Computed values

Within r2SCAN+rVV10, a film of LiF(100) on SiO2(100) [P41212] is found to have a closest atomic contact across the interface of 1.64 Å.